First-principles data

We ran r2SCAN+D4 on LiSiBO4 (I-4) and found that its density is 2.80 g/cm³ and its energy above competing phases is -10 meV/atom. When CdCo2O4 (Fd-3m) is calculated with r²SCAN, the density is 6.73 g/cm³, the energy above competing phases is -10 meV/atom and the cohesive energy is 4.44 eV/atom. We ran r²SCAN on a thin (001)-oriented layer of InI (indium(I) iodide) (approx. thickness 12 Å, Tl instead of the outermost In) and found that its ionization energy is 5.07 eV. We ran HSE on La2TiTeS4 (Pnma) and found that its computed band gap is 1.84 eV. When LiHS (lithium hydrosulfide) (Ama2) is calculated with an optimally tuned hybrid (PBE-based), the computed excess of the least direct gap over the band gap, by the optimally tuned hybrid is 0.00 eV, the tuned share of exact exchange at short range is 47.1 % and the spread of the Wannier function that it's tuned on is 1.67 Å². We ran r²SCAN on NiAs-type AlP (P63/mmc) and found that its phonon-limited resistivity at 300 K along the best direction is 24.59 μΩ cm. We ran GGA-PBEsol on D022-TiGa3 (+1% (001) biaxial strain, out-of-plane dimension fixed) and found that its phonon-limited resistivity at 300 K is 13.0 μΩ cm. When a (100)-oriented surface of HfMoO5 (Pmn2_1) (5.7 Å thick film) is calculated with PBE0@PBE, the surface electron affinity is 3.57 eV.